Calculations on hafnium titanium nitride (Hf2TiN2) [R-3m, No. 166] with DFT-r2SCAN yield a bulk modulus B of 214 GPa.

Calculations on CaGe3Rh6Si [P-6m2, No. 187] with DFT-r2SCAN yield a bulk modulus B of 190 GPa.

Calculations on the Ca-Pd-Zn-Al compound CaPdZnAl [R3m, No. 160] with DFT-r2SCAN yield a bulk modulus B of 60 GPa.

With DFT-r2SCAN, we obtain for Ca2MnPt4Ga3 [P-4m2] a bulk modulus B of 116 GPa.

Calculations on Ba4I6O [P63mc, No. 186] with r2SCAN+rVV10 yield a bulk modulus B of 26 GPa.

With r2SCAN+U, we obtain for NiO6PtSb [P42nm, No. 102] a bulk modulus B of 211 GPa.

Calculations on gadolinium cobalt germanide (Gd3CoGe2) [Pnma, No. 62] with DFT-r2SCAN yield a bulk modulus B of 72 GPa.

With r2SCAN+rVV10, we obtain for potassium cerium yttrium selenide (K2CeYSe4) [P2/m, No. 10] a bulk modulus B of 39 GPa.

With DFT-r2SCAN, we obtain for the Mg-Ta-Ni-Ir compound MgTaNiIr [F-43m, No. 216] a bulk modulus B of 200 GPa.

With Stillinger-Weber (force field), we obtain for Hg5Se4Te [R3m] a bulk modulus B of 49 GPa.

With r2SCAN+rVV10, we obtain for PdS2O6F2 [P-3] a bulk modulus B of 24 GPa.

With DFT-r2SCAN, we obtain for the Ca-Ir-Zn-Ga compound CaIrZnGa [C2/m, No. 12] a bulk modulus B of 73 GPa.

Calculations on manganese antimonate [P321, No. 150] with r2SCAN+U yield a bulk modulus B of 159 GPa.

Calculations on AlSe3Si2Zr3 [P-4m2, No. 115] with DFT-r2SCAN yield a bulk modulus B of 111 GPa.

Calculations on strontium scandium oxide (Sr26ScO27) [Fm-3m, No. 225] with DFT-r2SCAN yield a bulk modulus B of 96 GPa.

With r2SCAN+rVV10, we obtain for yttrium platinum telluride (Y6PtTe2) [P-62m, No. 189] a bulk modulus B of 66 GPa.